Simulation summary

AlBaSi in P6̄m2, fixed BaAlGe cell by PET-OMAD-S (machine-learned potential) -> elastic constant C44 32.97 GPa, Poisson's ratio (Hill average) 0.186, longitudinal speed of sound in a polycrystal 4.746 km/s, transverse speed of sound in a polycrystal 2.949 km/s, elastic Debye temperature 320.5 K